{"compound": "Mn2FeGe3", "space_group": "#143", "method": "DFT-r2SCAN", "mean formation energy of a set of vacancies [eV]": 0.40}
{"compound": "Sc2CS", "space_group": "#166", "method": "DFT-r2SCAN", "heat of formation [eV atom⁻¹]": -1.55}
{"compound": "ScIrPdAl", "space_group": "#216", "method": "DFT-r2SCAN", "Al 3p orbital occupancy per atom": 2.3, "EF-referenced center of mass of the occupied Al 3p partial DOS [eV]": -3.80}
{"compound": "Ba2NiSi3", "space_group": "P-62m", "method": "DFT-r2SCAN", "volume per atom [Å3/atom]": 24.4}
{"compound": "amorphous Zr54Ta46 oxide", "method": "r²SCAN+rVV10", "remark": "a learned potential made the glass", "material density [g cm⁻³]": 6.682, "Young's modulus E [GPa]": 120.280, "average coordination number of the cations": 6.219, "average bond distance [Å]": 2.069, "per-atom formation energy [eV atom⁻¹]": -3.347}
{"compound": "WCr2Ga", "space_group": "#123", "method": "DFT-r2SCAN", "mean atoms-in-molecules (AIM) charge on W [e]": -0.31, "mean atoms-in-molecules (AIM) charge on Cr [e]": 0.35, "mean atoms-in-molecules (AIM) charge on Ga [e]": -0.39}
{"compound": "MoW2H3", "space_group": "Cmcm", "method": "DFT (LDA)", "electronic DOS in a window of about ±0.4 eV centered on the Fermi energy [states/eV per atom]": 0.410}
{"compound": "Na2SO3", "space_group": "P-3", "system": "at 300 K", "method": "DFT-r2SCAN", "median mean free path of heat carriers [nm]": 3.8, "median speed of heat-carrying phonons [km/s]": 2.6}